First-principles data

At the r2SCAN+rVV10 with HSE06 band edges level, interstitial Te in Zn3TeSe2 (Cc) shows a number of unpaired electrons (q = +2) of 0.00, a number of unpaired electrons (q = +1) of 1 and a number of unpaired electrons (q = 0) of 0.00.
At the r2SCAN+rVV10 with HSE06 band edges level, an arsenic-on-selenium substitution (As_Se) in wurtzite MgSe shows a number of unpaired electrons (q = +3) of 0.00, a number of unpaired electrons (q = +2) of 1, a number of unpaired electrons (q = +1) of 0.00, a number of unpaired electrons (q = 0) of 1 and a number of unpaired electrons (q = -1) of 0.00.
According to r2SCAN+rVV10 with HSE06 band edges, a native titanium interstitial (Tiᵢ) in α-TiNBr (No. 59) (remark: further charges may be stable) has a number of unpaired electrons (q = +4) of 0.00 and a number of unpaired electrons (q = +3) of 1.
At the r2SCAN with HSE06 band edges level, Sn on In's site in orthorhombic LaInO3 (Pnma) (remark: further charges may be stable) shows a number of unpaired electrons (q = +1) of 0.00 and a number of unpaired electrons (q = 0) of 1.
At the r2SCAN with HSE06 band edges level, a native beryllium interstitial (Beᵢ) in tetragonal Be₅Te₃Se₂ (No. 119) (remark: further charges may be stable) shows a number of unpaired electrons (q = +2) of 0.00, a number of unpaired electrons (q = +1) of 1 and a number of unpaired electrons (q = 0) of 0.00.
According to r2SCAN with HSE06 band edges, a vacant nitrogen site (Va_N) in monoclinic Ca₄GeN₄ (No. 14) (site multiplicity 4, Wyckoff letter e, coordinates 0.09 0.75 0.51) (remark: further charges may be stable) has a number of unpaired electrons (q = +3) of 0.00, a number of unpaired electrons (q = +2) of 1 and a number of unpaired electrons (q = +1) of 0.00.
At the r2SCAN+rVV10 with HSE06 band edges level, F vacancy in VOF3 (P21/c) (site 4e at 0.41 0.61 0.81) (remark: further charges may be stable) shows a number of unpaired electrons (q = +1) of 0.00, a number of unpaired electrons (q = 0) of 1 and a number of unpaired electrons (q = -1) of 0.00.
At the r2SCAN with HSE06 band edges level, a vacant magnesium site (Va_Mg) in tetragonal Mg₂SnSiP₄ (No. 82) (crystallographic site 2c, frac. coords. [0, 0.5, 0.25]) (remark: further charges may be stable) shows a number of unpaired electrons (q = +4) of 0.00, a number of unpaired electrons (q = +3) of 1, a number of unpaired electrons (q = +2) of 0.00, a number of unpaired electrons (q = -1) of 1 and a number of unpaired electrons (q = -2) of 0.00.